Q: What does r2SCAN give for Ca1 N6 Y5 (space group C2/m, No. 12)?
A: The Ca-3d N(E_F) per eV per Ca atom is 0.13, the Y-4d N(E_F) per eV per Y atom is 0.093 and the N-2p N(E_F) per eV per N atom is 0.90.

Q: What does r2SCAN+rVV10 give for BaZrSe3 (space group C2221)?
A: The imaginary part of the interband dielectric function at 0.5 eV is 2.4, the imaginary part of the interband dielectric function at 0.75 eV is 2.7, the imaginary part of the interband dielectric function at 1 eV is 11, the imaginary part of the interband dielectric function at 1.25 eV is 5.3, the imaginary part of the interband dielectric function at 1.5 eV is 2.3 and the imaginary part of the interband dielectric function at 2 eV is 2.7.

Q: What does HSE06 give for Bi2 Li4 Sr1(11-20) (space group R-3m, No. 166) (7.2 Å film)?
A: The mean distance to the closest neighbouring atom is 2.805 angstrom, the z_max − z_min of the slab's atomic positions is 4.949 angstrom and the minimum atomic pair distance r_min is 2.653 angstrom.

Task: estimate the r2SCAN + SOC result for colquiriite-type LiCaCrF6.
Answer: magnetic anisotropy energy density 0.017 MJ/m³, E_MCA 0.012 meV per magnetic atom and μ₀M_spin 0.32 T

Task: estimate the r2SCAN+U result for Cu7 La8 O19 (space group C2/c, No. 15).
Answer: computed min. direct gap 1.26 eV

Task: estimate the r2SCAN result for B2 Na2 O10 Te1 Y2 (space group P21/c, No. 14).
Answer: formation energy from the elements -2.65 eV/atom

Q: What does MACE-MPA-0 (machine-learned potential) give for orthorhombic AgAlO2?
A: The min. optical phonon freq. at Γ (imag. as negative) is 38.94 1/cm.

Q: What does vdW-DF-cx give for VW4MnZn6Al12 (space group Pm)?
A: The computed electronic band gap is 0.00 eV.

Q: What does r2SCAN+rVV10 with HSE06 band edges give for the point defect K_Ba in Ba1 Cu2 Ge1 Se4 (space group P3121, No. 152)?
A: The acceptor ionization energy (0/−) is 0.06 eV and the (0/−) level's depth below the conduction band minimum is 1.61 eV.

Task: estimate the r2SCAN+rVV10 result for Rh(001)/LiNbO3(11−20) (remark: this method failed a lab check: a work of adhesion's change between two substrates).
Answer: interfacial cleavage energy 1.55 J m⁻², work of adhesion (limited to the metal's work of cohesion) 1.55 J m⁻² and contact angle θ 120 degrees

Q: What does PET-OMAD-S (machine-learned potential) give for Cr1 V1 (space group Pm-3m, No. 221)?
A: The polycrystalline shear modulus in the Voigt-Reuss-Hill approximation is 36.66 GPa, the polycrystalline Young's modulus (Hill) is 103.9 GPa, the highest phonon frequency at q = 0 for the cell used in the calculation is 321.9 1/cm, the enthalpy of mixing ΔH_mix with respect to pure Im-3m vanadium and Im-3m chromium is -98.47 meV per atom, the polycrystalline Poisson's ratio ν (Hill average) is 0.417 and the aggregate compressional wave velocity V_P is 5.994 km s⁻¹.

Task: estimate the r2SCAN+U result for Ca1 Np4 O12 (space group C2/m, No. 12).
Answer: energy above the convex hull 69 meV per atom and density 7.07 g cm⁻³

Task: estimate the HSE06 result for C12H12Dy2N2O16(1 0 -1) (space group P-1, No. 2) (H (out of HO) termination above H (out of DyH), a half layer of O, H, O, a half layer of O, Dy (out of DyH), 2 C, O (out of HO) and H, from the bulk band edges) (remark: 4f levels left out).
Answer: surface EA 3.03 eV

Q: What does r2SCAN give for Ge2 La3 Zn1 (space group Pnma, No. 62)?
A: The La 5d orbital occupancy per atom is 2.2, the barycentre of the filled part of the La 5d band referenced to the Fermi energy is -1.62 eV, the La 4f orbital occupancy per atom is 0.1, the barycentre of the filled part of the La 4f band referenced to the Fermi energy is -1.22 eV, the Zn 3d orbital occupancy per atom is 9.9 and the barycentre of the filled part of the Zn 3d band referenced to the Fermi energy is -7.35 eV.

Task: estimate the PBEsol result for LaPdAsF (space group P4/nmm).
Answer: min. optical phonon freq. at Γ (imag. as negative) 73.81 1/cm

Task: estimate the r2SCAN+rVV10 result for Se3 Sn1 Tl4 (space group I4/mcm, No. 140).
Answer: net magnetization 0.00 Bohr magnetons per atom

Task: estimate the PET-MAD-S 1.6 (machine-learned potential) result for As1 Cd1 P1 Sn1 (space group I212121, No. 24).
Answer: bulk elastic modulus 57 GPa

Q: What does HSE06 + SOC give for As2 S1 Te2 (space group R-3m, No. 166)?
A: The conductivity-to-relaxation-time ratio (undoped, a direction, 600 K) is 0.0040 ×10¹⁸ per Ω m s, the conductivity-to-relaxation-time ratio (undoped, a direction, 900 K) is 0.11 ×10¹⁸ per Ω m s, the intrinsic electrical conductivity in the c direction divided by the relaxation time at 600 K is 0.0012 ×10¹⁸ per Ω m s and the intrinsic electrical conductivity in the c direction divided by the relaxation time at 900 K is 0.034 ×10¹⁸ per Ω m s.

Q: What does r2SCAN give for Cu1 Fe1 Ni6 (space group P4/mmm, No. 123)?
A: The bulk elastic modulus is 209 GPa.

Task: estimate the r2SCAN+rVV10 result for Sr2ZnSbP (space group P21/m) (at 600 K).
Answer: median speed of heat-carrying phonons along the lowest-κ direction 1.3 km s⁻¹ and median relaxation time of heat-carrying phonons along the lowest-κ direction 6.0 ps

Task: estimate the r2SCAN result for Ca2BN2 (space group I4/mmm).
Answer: wavelength of the reflectance dip 420 nm and dip reflectivity R_dip 4 %

Task: estimate the PET-OMat-S (machine-learned potential) result for As1 C2 Ge1 Zr4(11-20) (space group P-6m2, No. 187) (5.0 Å film).
Answer: E_surf 1.86 J m⁻²

Q: What does OFR2 give for Ba1 O3 Pd1 (space group P63mc, No. 186)?
A: The computed electronic band gap is 1.67 eV.

Task: estimate the r2SCAN result for Cu2 Pd1 Zn1 (space group I-4m2, No. 119).
Answer: unscreened Drude ħω_p 7.64 eV, minimum Drude plasma frequency over polarization directions 6.92 eV, lowest plasmon energy 10.23 eV, plasmonic figure of merit −ε′/ε″ at 633 nm 0.87, solar absorptivity of the opaque material 27 % and VLT (10 nm film) 33 %

Q: What does r2SCAN give for L12 TiIr3 (-2% biaxial strain in the (111) plane)?
A: The min. optical phonon freq. at Γ (imag. as negative) is 132.5 1/cm.

Task: estimate the r2SCAN result for hcp Tm.
Answer: density of states at the Fermi level 0.85 per eV per atom

Task: estimate the r2SCAN+U result for BaCrV2O8 (space group P-3m1).
Answer: O 2p orbital occupancy per atom 4.8 and DOS-weighted average of E − E_VBM over occupied O 2p states -2.62 eV

Q: What does r2SCAN + SOC give for holes in Cd2SnGeP4 (space group I-4) (remark: The undoped crystal's own electrons and holes change the coefficient by 10 μV/K or more up to 10¹⁸ per cm³ at 900 K, and the second set's often at heavier doping and lower temperature too. Those values hang on the gap, and on giving electrons and holes the same relaxation time. r2SCAN usually makes a gap too narrow. HSE06 gives these bands a gap of 1.44 eV)?
A: The (S²σ/τ)_max at room temperature subject to abs(S) ≥ 100 μV/K is 12 ×10¹⁰ W/(m K² s).

Q: What does r2SCAN+rVV10 give for Nb2PS10 (space group P21212) (at 300 K)?
A: The lattice thermal conductivity (k_L) is 1.3 W/(m·K), the isotopically pure κ_ph is 1.4 W/(m·K), the lattice contribution to the thermal conductivity with 100 nm grains is 1.0 W/(m·K), the lattice thermal diffusivity α_L is 0.95 mm²/s, the constant-volume heat capacity is 1.41 MJ/(m³ K) and the heat-capacity-weighted relative anharmonic linewidth (% of phonon frequency) is 1.0.

Task: estimate the r2SCAN result for Pb4MgTiNb2O12 (space group Pmm2).
Answer: V_zz at the Mg nucleus -0.27 ×10²¹ V/m², Mg quadrupolar asymmetry parameter η_Q 0.10, size of the Mg NMR quadrupolar coupling C_Q 1.31 MHz, highest nuclear quadrupole resonance frequency of magnesium 0.392 MHz, V_zz at the Ti nucleus 2.60 ×10²¹ V/m² and Ti quadrupolar asymmetry parameter η_Q 0.47

Q: What does r2SCAN give for SrRhCuSb2 (space group P4/nmm)?
A: The unscreened Drude ħω_p is 4.36 eV, the minimum Drude plasma frequency over polarization directions is 2.82 eV, the lowest plasmon energy is 14.30 eV, the plasmonic figure of merit −ε′/ε″ at 633 nm is 0.39, the solar absorptivity of the opaque material is 46 % and the VLT (10 nm film) is 57 %.

Task: estimate the r2SCAN result for Nb1 Pd2 Zn1 (space group I4/mmm, No. 139).
Answer: bulk elastic modulus 187 GPa